Computed values

Experiment gives CuK2F4 (tetragonal) a bulk modulus of 37.63 GPa (298 K, adiabatic, Hill average of single-crystal constants, Brillouin scattering). At the r2SCAN level, CuK2F4 (space group Cmce) shows an incompressibility of 43 GPa. At the HSE06+BSE level, La3YO8 (space group Cm) (on the lattice of YLu3O8) (remark: doubtful) shows a binding energy of the lowest zero-momentum exciton of 1.382 eV, an E_opt (first bright exciton) of 4.209 eV and a BSE refractive index at 589 nm of 2.123. At the r²SCAN+rVV10 level, HgHf (space group P4/nmm) shows an enthalpy of formation of -0.12 eV/atom. Experiment gives unstrained BeTe (zinc blende, F-43m) a smallest direct gap of 4.1 eV (300 K, optical reflection). At the HSE06 level, BeTe (space group P42/mnm) (+1% uniaxial strain along [110]) shows a calculated smallest direct gap of 2.940 eV. According to r2SCAN, Pt5Ni(010) (space group Cmmm) (top layer 2 Pt, then NiPt) has an average surface stress (fxx + fyy)/2 (positive in tension) of 3.2 N/m. According to r2SCAN, RhPt3Zn (space group Cmcm) has a Vzz at the Zn nucleus of -0.81 ×10²¹ V/m², a ηQ(Zn) of 0.47, a Zn NQCC (absolute value) of 2.38 MHz and a highest pure quadrupole resonance frequency of zinc of 0.685 MHz. According to r²SCAN+rVV10, P63cm YInO3(10-10) on F-43m ScPtSb(100) has an interfacial work of separation of 1.94 J m-2, a smallest cross-interface atomic separation of 1.91 angstrom and a potential step due to the interface dipole of -0.881 eV. At the r2SCAN level, GdAgRb2F6 (space group Fm-3m) shows a hole effective density of states (Nv) at 300 K of 1.1e+21 per cm³, an energy separation to the next valence band of the same spin of 0.00 eV and an absolute energy difference between the majority- and minority-spin VBMs of 0.05 eV.